Calculated properties

crystal, symmetry, theory, result
Fe4 Mn1 Ti1, F-43m, DFT-r2SCAN, unit cell volume (Z = 4) 308.9 Å³
C1 N1 Nb1 Ti1, P4/mmm, PET-OMat-S (machine-learned potential), volume of the unit cell (4 atoms) 42.45 Å³
AgCuPbSiTe4, I-4, DFT-PBEsol, conventional cell volume (Z = 2) 490.0 Å³
Ir1 Pd1 Ti6, I4/mmm, DFT-HSE06, conventional cell volume (Z = 2) 254.8 Å³
Cr3 Se8 Sn2, C2/m, DFT-r2SCAN, unit-cell volume (Z = 2) 615.4 Å³
In5P3As2, C2, DFT-r2SCAN, unit-cell volume 535.6 Å³; number of formula units Z 2; volume per atom 26.78 Å³
As3 Ga1 N4, P3m1, HISS, unit-cell volume 108.8 Å³; number of atoms in the cell 8; volume per atom 13.60 Å³
Al1 Ge1 La1 O6 Ti1, F-43m, SevenNet-0 (machine-learned potential), volume of the unit cell 451.0 Å³; number of atoms in the cell 40
Ag1 Se2 Y1, P3m1, DFT-r2SCAN, unit cell volume 105.5 Å³; number of atoms in the cell 4; volume per atom 26.38 Å³
Ge2 O7 Sr3, I4/mmm, DFT-HSE06, cell volume V 291.0 Å³; number of formula units Z 2
I6 Te1 Tl2, P2₁/c, r2SCANh, unit cell volume (18 atoms) 763.0 Å³; volume per atom 42.39 Å³
Eu1 Li2 Te2, P-3m1, DFT-PBE, unit cell volume 140.3 Å³; number of atoms in the cell 5